CsRbLi4AsP (Pmm2, #25); DFT-r2SCAN; energy of formation: -0.68 eV/atom
ZrTi3N4 (Cmmm), dilute F solute; DFT-r2SCAN; heat of solution of F on N's site: -3.56 eV; heat of solution of F on N's site at saturation: 1.25 eV; change of volume by one atom of F on N's site: 4.8 Å³
FeRu2O6 (P42/mnm); r²SCAN+U; field gradient Vzz (Fe): -2.39 ×10²¹ V/m²; field gradient's asymmetry (Fe): 0.31; field gradient Vzz (Ru): 5.41 ×10²¹ V/m²; field gradient's asymmetry (Ru): 0.86; quadrupole coupling size (Ru): 60.2 MHz; highest NQR line (Ru): 16.3 MHz
K3TaSeTe3 (Cmc21, #36), 39% unlike-species pairs, Cm ordering; SevenNet-0 (machine-learned potential); highest zone-centre vibration of the computed cell: 248.1 cm⁻¹; energy relative to the R3m order: 0.478 meV/atom
MgNi2IrO6 (R3); DFT-HSE06; computed band gap: 0.87 eV
TaPt6Ge (P4/mmm); DFT-HSE06 (remark: without LO-TO splitting); top optical phonon: 182 cm-1
BiMnTeO6 (P21/c, #14); r²SCAN+U; bulk modulus: 113 GPa
CoFeSi2O6 (P21/c, #14), (0 1 0) surface plane, on: cation; r²SCAN+U; adsorption energy of CO on a metal or metalloid ion: -0.62 eV; adsorption energy of H2O on a metal or metalloid ion: -1.05 eV; adsorption energy of CO on a metal or metalloid ion less that of H2O: 0.43 eV
VNi3 on ZnO(0001); DFT-r2SCAN; interface energy: 1.98 J/m²
amorphous HfSiO (atomic ratio Hf:Si:O = 16.7:16.7:66.7), substitutional titanium impurity at the silicon site, average over sites; DFT-r2SCAN (remark: the same calculation in HSE06 failed its lab check; a learned potential made the glass); transition level above valence band (+1/0): -0.01 eV; transition level above valence band (0/-1): 4.16 eV; transition level above valence band (-1/-2): 4.27 eV; transition level above valence band (0/-2): 4.22 eV
SnGeS4 (I-4, #82); DFT-r2SCAN; density: 3.33 g/cm³; energy above competing phases: 40 meV/atom; cohesive energy: 3.57 eV/atom
magnesium nickel oxide (MgNiO2) (I41/amd, #141); GW (G0W0@r²SCAN); computed band gap: 4.41 eV